Calculated properties

compound, symmetry, case, method, mixing energy per atom (ΔE_mix) [meV atom⁻¹], symmetric Margules parameter W [eV per shared site], density ρ [g/cm^3], (V − V_Vegard)/V_Vegard [%]
BeSSe (75.4% Se), F-43m, chemically disordered alloy, DFT (r2SCAN), 9.6, 0.103, 3.85, 0.0
Bi₀.₇₅Sb₀.₂₅O₂, C2/c, chemically disordered alloy, DFT (r2SCAN), 1.4, 0.023, 8.68, 0.3